| compound | space group | functional | result |
|---|---|---|---|
| CrFe2AlB4 | Pmmm | r2SCAN meta-GGA | Cr 3d PDOS at E_F (states/eV/Cr atom) 1.14; Fe 3d PDOS at E_F (states/eV/Fe atom) 0.47; Al 3p PDOS at E_F (states/eV/Al atom) 0.083; B 2p PDOS at E_F (states/eV/B atom) 0.076 |
| orthorhombic magnesium germanium nitride | Pna21 | DD-r²SCANH with spin-orbit coupling | E_g^dir − E_g (DD-r2SCANH) 0.00 eV |